Calculated properties

* Ga1 In4 P5 (space group I-4m2): DFT-HSE06 volume of the conventional unit cell 491.8 Å³, number of formula units Z 2
* Al3 As6 Ga4 N1 (space group R3m): DFT-r2SCAN volume of the conventional unit cell (hexagonal axes) 880.3 Å³, number of formula units Z 3, volume per atom 20.96 Å³